Compound; Space group; Method; Remark; Conduction-band effective mass [m₀]
CsHg2InTe4; I222; PBEsol+D3(BJ); doubtful: it relaxed to a cell whose proportions differ from the given one's by over 8%; 0.21